Computed values

r2SCAN run on Ni7Pd (Fm-3m) (remark: the crystal is unstable) finished: exothermicity of reaction with solid S = 1.153 eV per S atom